Calculated properties

Crystal	Symmetry	Case	Method	Remark	Result	experiment
La6N3S4Cl	Pnma	-	r²SCAN	-	V_zz(Cl) 2.96 ×10²¹ V/m²; (V_xx − V_yy)/V_zz at the Cl site 0.72; Cl NQCC (absolute value) 5.84 MHz; frequency of the uppermost Cl NQR line 3.16 MHz	-
GaInPd₄La₂	P-3m1	-	r²SCAN	-	intraband plasma frequency 4.54 eV; RMS Fermi velocity 5.98 ×10⁵ m/s; figure of merit ρ_0λ 15.3 ×10⁻¹⁶ Ω m²; minimum plasma energy ħω_p 2.89 eV; max. plasma freq. 5.17 eV; figure of merit ρλ along the optimal transport axis 12.1 ×10⁻¹⁶ Ω m²	-
anatase titanium(IV) oxide	-	interstitial C diffusion, q = +4	HSE	-	migration barrier for 3D diffusion 1.27 eV	-
Am₂SrSe₄	I-42d	-	r2SCAN+rVV10	-	cell volume per atom 25.4 Å3/atom	-
FeSi₃	P2₁/m	-	r²SCAN	-	density of states at the Fermi level 0.13 per eV per atom	-
ZrMn₂F₈	I-4	-	r2SCAN+U	without LO-TO splitting	highest-frequency Γ mode without LO–TO splitting 596 cm⁻¹	-
PuK₆Br₈	R-3	-	r2SCAN+rVV10	-	energy above hull (E_hull) 43 meV atom⁻¹; cohesive energy per atom 3.31 eV atom⁻¹; D_calc 3.58 g/cc; formation energy with SOC -1.877 eV atom⁻¹	-
Zr4GeN2	Cmcm	-	r²SCAN	-	N NQCC (absolute value) 0.689 MHz; frequency of the uppermost N NQR line 0.666 MHz	-
InAu₂Ba₂	P4/mbm	-	r²SCAN	-	V_zz(Ba) -4.41 ×10²¹ V/m²; Ba NQCC (absolute value) 25.2 MHz; frequency of the uppermost Ba NQR line 12.6 MHz; V_zz(In) 1.91 ×10²¹ V/m²; (V_xx − V_yy)/V_zz at the In site 0.00	-
Ca2Cu3O5	Cmmm	-	GW (G₀W₀@r2SCAN)	-	Z_VBM 0.68; quasiparticle renormalization factor Z at the CBM 0.66	-
Zn₂Ir	Cmcm	-	r²SCAN	-	modulus of rigidity (G) 74.0 GPa; elastic modulus (E) 195 GPa; negative ratio of transverse to axial strain 0.32; D_calc 13.1 g/cc; bulk modulus (K) 182 GPa; A^U 0.38	-
Ga₂NiCo	P4/mmm	-	r²SCAN	-	cell volume per atom 11.8 Å3/atom	-
La6P5S	C2/m	-	r2SCAN+rVV10	-	shortest La–P bond length 2.98 Å; shortest La–S bond length 3.03 Å	-
FeBF₅(100)	C2/c	outermost layer F, subsurface F and FeBF	r2SCAN+U	-	surface relaxation Δz of the outer F atoms (relative to the slab center, outward positive) 0.06 Å	-
stoiberite (V₂Cu₅O₁₀)	-	(10-1) surface plane, outermost layer O, subsurface O, O, Cu, CuO and O, from the bulk band edges	r²SCAN	-	E_vac − E_CBM 5.92 eV	-
GaRu₅Ti₆	Immm	-	r²SCAN	-	real permittivity ε′ at 633 nm 15; ε_2 at 633 nm 29	-
Al₂InPt₉	P4/mmm	-	r²SCAN	-	cell volume per atom 15.2 Å3/atom	-
Ba₃Bi₂P₄O₁₆	C2/c	-	r²SCAN	-	band-gap shift per unit pressure 54.7 meV/GPa; theoretical change in band gap per unit volumetric strain -3.02 eV; theoretical volume deformation potential of the minimum direct band gap -2.85 eV; bulk modulus (K) 55.2 GPa	-
PbFe12O19	P63/mmc	-	GGA-PBEsol	-	net spin moment 0.56 Bohr magnetons per atom	saturation moment per atom = 0.625 μB (magnetoplumbite, crystal-oriented sample, extrapolated to 0 K and infinite field)
Pt₃Rh₃Ti₂	Pmmm	-	r²SCAN	-	mean atoms-in-molecules (AIM) charge on Ti 1.63 e; mean atoms-in-molecules (AIM) charge on Rh -0.35 e; mean atoms-in-molecules (AIM) charge on Pt -0.74 e	-
T-yttrium orthoniobate	-	-	r²SCAN	-	energy above hull (E_hull) 0.0 meV atom⁻¹; cohesive energy per atom 7.11 eV atom⁻¹; D_calc 5.50 g/cc	density = 5.7 g/cm³ (fergusonite, tetragonal, natural mineral)
InAu₄MgY₂	P4/mmm	-	r²SCAN	metallic, and in good metals electrons carry most of the heat	Pugh's ratio B/G 4.56; longitudinal wave velocity 3.36 km s⁻¹; transverse sound velocity 1.38 km s⁻¹; Debye-averaged speed of sound 1.56 km s⁻¹; Debye characteristic temperature 169 K; theoretical minimum κ_L 0.45 W/(m·K)	-
Pm-3m HoHg(110) on Pm-3m TbHg(110)	-	-	r2SCAN+rVV10	-	separation work 2.38 J/m²; smallest cross-interface atomic separation 3.20 Å; work function of the film minus that of the substrate 0.0684 eV	-
Ga₂B₄As₃Bi₃	P3m1	in the unit cell of Ga₂B₄As₃Sb₃	HSE	-	theoretical minimum direct band gap 0.419 eV	-
WFe5	P4/mmm	-	r²SCAN	-	density of states at the Fermi level 0.68 per eV per atom	-
cubic TiC(100) on top of hexagonal MnTe(11-20)	-	-	r2SCAN+rVV10 with HSE06 band edges	this method failed a lab check: a barrier's change between two metals on one substrate	n-type SBH 0.552 eV; p-type SBH 0.513 eV	-
AlFe₂B₂(001)	Cmmm	outermost layer AlB₂, subsurface 2 Fe	r²SCAN	-	vacuum work function 4.78 eV	-
AgSc2InTe4	Cmcm	-	r2SCAN+rVV10	-	cell volume per atom 28.4 Å3/atom	-
InYSe₃	Cmc2₁	-	G0W0 with spin-orbit coupling	-	theoretical energy band gap 2.54 eV	-
Cr₅O₁₀P₂	P-1	-	r2SCAN+U	-	CBM effective mass 16.00 m_0	-
Cs2Bi2MnS5	Pnma	-	HSE	-	theoretical energy band gap 2.37 eV	-
RuCa₂Si₂	C2/m	-	r²SCAN	-	absorptive part of the interband relative permittivity at 0.5 eV 34; absorptive part of the interband relative permittivity at 0.75 eV 23; absorptive part of the interband relative permittivity at 1 eV 15; absorptive part of the interband relative permittivity at 1.25 eV 13; absorptive part of the interband relative permittivity at 1.5 eV 14; absorptive part of the interband relative permittivity at 2 eV 12	-